Computed values

At the r2SCAN+rVV10, harmonic level, half-Heusler NiYSb shows a harmonic vibrational entropy at 298 K from r2SCAN of 102.6 J/(mol K), a minimum r2SCAN phonon frequency at cell-doubling zone-boundary points (negative if imaginary) of 97 cm^-1, a r2SCAN maximum zone-center phonon frequency without the nonanalytic correction of 202 cm^-1, an average phonon frequency ⟨ω⟩ calculated with r2SCAN of 154 cm^-1, a ZPVE (r²SCAN) of 28.6 meV atom⁻¹ and an upper edge divided by lower edge of the lowest-frequency gap in the r2SCAN phonon spectrum (set to 1 without a gap) of 1.04.

According to PBEsol, L12 Pd3Sn in Pm-3m has a lowest ω_opt(Γ) (< 0 if imaginary) of 114.3 cm^-1, an average linear thermal expansion coefficient at room temperature of 12.04 ×10⁻⁶ K⁻¹, an average Grüneisen parameter at room temperature of 2.557, a Cp (300 K) of 98.80 J/(mol K) and a S_298.15 of 151.48 J/(mol K). As measured, it has a linear thermal expansion coefficient of 12.8 10⁻⁶/K (293 K).

At the PBEsol level, BiTlTe₂ in R3̄m, No. 166 shows a lowest ω_opt(Γ) (< 0 if imaginary) of 48.97 cm^-1, an average linear thermal expansion coefficient at room temperature of 19.33 ×10⁻⁶ K⁻¹, an average Grüneisen parameter at room temperature of 1.655, a Cp (300 K) of 101.52 J/(mol K) and a S_298.15 of 218.32 J/(mol K).

At the PBEsol level, Rh4Al3Zn in Im-3m shows an average linear thermal expansion coefficient at room temperature of 8.667 ×10⁻⁶ K⁻¹, an average Grüneisen parameter at room temperature of 1.920, a Cp (300 K) of 183.60 J/(mol K) and a S_298.15 of 209.68 J/(mol K).

At the PET-OMAD-S (machine-learned potential) level, half-Heusler PtTiGe in F4̄3m, No. 216 (under 6 GPa) shows a lowest ω_opt(Γ) (< 0 if imaginary) of 213.6 cm^-1, an average linear thermal expansion coefficient at room temperature of 6.739 ×10⁻⁶ K⁻¹, an average Grüneisen parameter at room temperature of 1.680, a Cp (300 K) of 69.45 J/(mol K) and a S_298.15 of 89.25 J/(mol K).

According to PBEsol, harmonic, ZnYCsSe₃ in Cmcm, No. 63 (element: Cs) has a ratio of upper to lower edge frequency of the lowest phonon band gap (PBEsol, 1 if no gap) of 1, an E_ZPE from PBEsol phonons of 22.7 meV atom⁻¹, a harmonic lattice entropy at 298 K from PBEsol phonons of 253.2 J/(mol K), a PBEsol cesium phonon band center of 52 cm^-1, an average force constant of the Cs atoms from DFT-PBEsol of 24 N/m and a one-dimensional root mean square displacement of cesium atoms at 0 K (PBEsol) of 0.0519 Å.

According to LDA, fluorite-type SrF₂ has a lowest ω_opt(Γ) (< 0 if imaginary) of 236.6 cm^-1, an average linear thermal expansion coefficient at room temperature of 15.39 ×10⁻⁶ K⁻¹, an average Grüneisen parameter at room temperature of 1.609, a Cp (300 K) of 68.67 J/(mol K) and a S_298.15 of 78.06 J/(mol K). Measurements on it find a linear thermal expansion coefficient of 17.6 10⁻⁶/K, a Grüneisen parameter of 1.65 (high-temperature value, thermal expansion), a heat capacity of 69.9 J/(mol K) (295 K) and a standard entropy of 82.1 J/(mol K) (298 K).

At the PET-OMat, harmonic (on a structure that the potential relaxed and DFT didn't) level, MnPuH₈ in P4/nnc, No. 126 shows an edge ratio ν_high/ν_low of the lowest-lying vibrational band gap predicted by an ML potential (1 for a gapless spectrum) of 1.47, a MLIP zero-point energy E_ZPE of 166.2 meV atom⁻¹, a harmonic lattice entropy at 298 K from ML force field phonons of 114 J/(mol K) and a MLIP harmonic C_V(298 K) of 106 J/(mol K).